Calculated properties

RbLuGeSe3 (#11) was studied in r²SCAN+rVV10, where its 4p-projected electron count per Rb site in the occupied bands equals 6.0, its mean energy of the filled rubidium 4p states measured from the valence band edge equals -11.17 eV, its 5d-projected electron count per Lu site in the occupied bands equals 1.9, its 4f-projected electron count per Lu site in the occupied bands equals 14, its mean energy of the filled lutetium 4f states measured from the valence band edge equals -4.49 eV and its 4s-projected electron count per Ge site in the occupied bands equals 1.7.
Within r²SCAN, Ag6TeF12 (#148) is found to have a 2p-projected electron count per F site in the occupied bands of 5.6 and a F 2p-band center vs. E_F (occupied states) of -4.44 eV.
Within r²SCAN, HfCrC (P-62m) is found to have a 5d-projected electron count per Hf site in the occupied bands of 3.0, a Hf 5d-band center vs. E_F (occupied states) of -3.27 eV, a 3d-projected electron count per Cr site in the occupied bands of 5.1, a Cr 3d-band center vs. E_F (occupied states) of -2.31 eV, a 2p-projected electron count per C site in the occupied bands of 3.4 and a C 2p-band center vs. E_F (occupied states) of -4.20 eV.
V5RhGe2 (#115) was studied in r²SCAN, where its 3d-projected electron count per V site in the occupied bands equals 4.0, its V 3d-band center vs. E_F (occupied states) equals -1.91 eV, its 4d-projected electron count per Rh site in the occupied bands equals 8.2, its Rh 4d-band center vs. E_F (occupied states) equals -3.93 eV, its 4s-projected electron count per Ge site in the occupied bands equals 1.3 and its Ge 4s-band center vs. E_F (occupied states) equals -10.11 eV.